DFT results

| Compound | Symmetry | Method | Result |
|---|---|---|---|
| Zn3SiAs4 | Pmn2_1 | r²SCAN | energy above hull 110 meV/atom; cohesive energy 2.71 eV/atom; states at Fermi level 0.46 per eV per atom; unenhanced Sommerfeld coefficient 8.64 mJ/(mol K²); density 5.01 g/cm³ |
| Pd3Cu | I4/mmm | r²SCAN | energy above hull 6 meV/atom; cohesive energy 4.10 eV/atom; states at Fermi level 1.06 per eV per atom; unenhanced Sommerfeld coefficient 10.04 mJ/(mol K²); density 11.22 g/cm³ |
| V5Mn4Ru | P4/mmm | r²SCAN | energy above hull 9 meV/atom; cohesive energy 4.50 eV/atom; states at Fermi level 0.63 per eV per atom; unenhanced Sommerfeld coefficient 14.9 mJ/(mol K²); density 7.19 g/cm³ |
| MgRh2Bi | Fm-3m | r²SCAN | energy above hull 103 meV/atom; cohesive energy 4.00 eV/atom; states at Fermi level 0.40 per eV per atom; unenhanced Sommerfeld coefficient 3.76 mJ/(mol K²); density 10.78 g/cm³; formation energy with spin-orbit coupling -0.228 eV/atom |
| Mg2Ag3In | P-3m1 | r²SCAN | energy above hull 0.0 meV/atom; cohesive energy 2.58 eV/atom; states at Fermi level 0.23 per eV per atom; unenhanced Sommerfeld coefficient 3.18 mJ/(mol K²); density 7.30 g/cm³ |
| Ti2CoAl3 | P6_3/mmc | r²SCAN | energy above hull 51 meV/atom; cohesive energy 4.61 eV/atom; states at Fermi level 0.44 per eV per atom; unenhanced Sommerfeld coefficient 6.18 mJ/(mol K²); density 4.42 g/cm³ |
| MoFeAl | I4mm | r²SCAN | energy above hull 128 meV/atom; cohesive energy 4.75 eV/atom; states at Fermi level 0.45 per eV per atom; unenhanced Sommerfeld coefficient 3.15 mJ/(mol K²); density 7.35 g/cm³ |
| PdAg5Au2 | Cm | r²SCAN | energy above hull 11 meV/atom; cohesive energy 3.24 eV/atom; states at Fermi level 0.25 per eV per atom; unenhanced Sommerfeld coefficient 4.64 mJ/(mol K²); density 12.68 g/cm³; formation energy with spin-orbit coupling -0.078 eV/atom |